{"formula": "ZnCu2Sr2O2S2", "sg": "I4/mmm, no. 139", "case": "hole transport", "xc": "HSE06 with spin–orbit coupling", "thermoelectric power at room temperature and a carrier density of 1e+18 cm⁻³ [μV/K]": 524, "thermoelectric power at room temperature and a carrier density of 1e+19 cm⁻³ [μV/K]": 326, "thermoelectric power at room temperature and a carrier density of 1e+20 cm⁻³ [μV/K]": 138, "thermoelectric power at room temperature and a carrier density of 1e+21 cm⁻³ [μV/K]": 67}
{"formula": "SrSi7N10", "sg": "Pc", "case": "(100) surface, ending in half a plane of Sr over N, from the bulk band edges", "xc": "HSE06", "surface EA [eV]": 0.9}
{"formula": "InAgAs2Se6", "sg": "P-31c, no. 163", "xc": "r2SCAN+rVV10", "Vzz at the Ag nucleus [×10²¹ V/m²]": -2.31, "(Vxx − Vyy)/Vzz at the Ag site": 0.00, "Vzz at the In nucleus [×10²¹ V/m²]": -2.68, "(Vxx − Vyy)/Vzz at the In site": 0.00, "absolute value of the nuclear quadrupole coupling constant of indium [MHz]": 50.0, "maximum indium nuclear quadrupole resonance (NQR) frequency [MHz]": 8.34}
{"formula": "InSbSe2", "sg": "R-3m", "case": "(10-14) surface, ending in InSbSe2 over InSbSe2", "xc": "r2SCAN+rVV10", "tensile surface stress τ averaged over in-plane directions [N/m]": 0.1}
{"formula": "CrMoY2C3", "sg": "Cm, no. 8", "xc": "r2SCAN", "ωp [eV]": 2.37, "Fermi velocity vF (rms) [×10⁵ m/s]": 2.74, "figure of merit ρ0λ [×10⁻¹⁶ Ω m²]": 26.0, "lowest Drude plasma frequency [eV]": 1.44, "largest intraband plasma frequency [eV]": 3.06, "best-axis ρλ [×10⁻¹⁶ Ω m²]": 16.8}
{"formula": "HfCa6O8", "sg": "Fm-3m, no. 225", "xc": "r2SCAN0", "computed electronic band gap [eV]": 7.0}
{"formula": "C20H10O18Sm2", "sg": "P-1, no. 2", "xc": "r2SCAN+rVV10", "remark": "4f levels left out", "hull distance [meV atom⁻¹]": 132, "crystallographic density Dx [g/cm³]": 2.72}
{"formula": "AuMgRbSe2", "sg": "Cmme, no. 67", "xc": "r2SCAN+rVV10 shifted to the HSE06 gap", "optical absorption edge at 1 μm⁻¹ (direct transitions only) [eV]": 3.13, "computed absorption onset relative to the band gap [eV]": 0.21, "optical absorption edge at 10 μm⁻¹ (direct transitions only) [eV]": 3.75, "α_direct at λ = 589 nm [per μm]": 0.00, "ideal PCE at 0.5 μm absorber thickness (direct transitions only) [%]": 3.6}